DFT results

Crystal  Space group  Theory  Result
AuZn3  Pm-3m  GGA-PBE  volume of the unit cell (Z = 1) 62.05 Å³
WNbCr2C3  Cm  GGA-PBEsol  volume of the unit cell 142.7 Å³; number of formula units Z 2; volume per atom 10.19 Å³
barium silver antimonide (BaAg4Sb2)  R-3m  HSE  volume of the unit cell (hexagonal axes, Z = 3) 525.7 Å³
B2 RhY  -  GGA-PBEsol  volume of the unit cell 38.67 Å³; number of formula units Z 1
cesium copper sulfide (CsCuS2)  Cmcm  r2SCANh  volume of the unit cell 528.2 Å³; number of atoms in the cell 16
Ge3Si3N8  Pm  MACE-MPA-0+D3(BJ) (machine-learned potential)  volume of the unit cell 159.7 Å³; number of formula units Z 1; volume per atom 11.40 Å³
intermetallic Ti2WNi  P4/mmm  r²SCAN  volume of the unit cell (Z = 1) 58.79 Å³; volume per atom 14.70 Å³
potassium tantalum bismuth oxide (K2TaBiO6)  Fm-3m  HSE  volume of the unit cell (40 atoms) 534.9 Å³
K3MgZn2As3O12  C2  r²SCAN  volume of the unit cell 726.4 Å³; number of formula units Z 2
L12 TiCo3  -  MEAM (force field)  volume of the unit cell 46.85 Å³; number of formula units Z 1
intermetallic LiScPt2  Fm-3m  r²SCAN  volume of the unit cell 248.3 Å³; number of atoms in the cell 16
AlNiCu  I4mm  MACE-MPA-0 (machine-learned potential)  volume of the unit cell (Z = 2) 72.42 Å³; volume per atom 12.07 Å³
intermetallic MgNb2Ir3  P4/mmm  GGA-PBEsol  volume of the unit cell (6 atoms) 92.41 Å³; volume per atom 15.40 Å³
In5GaP4Sb2  Cm  GGA-PBEsol  volume of the unit cell (24 atoms) 652.8 Å³; volume per atom 27.20 Å³
Ga2AlAs2Sb  P3m1  GGA-PBEsol  volume of the unit cell (6 atoms) 150.5 Å³
calcium cadmium niobium oxide (CaCdNb2O7)  Ima2  GGA-PBEsol  volume of the unit cell (44 atoms) 561.4 Å³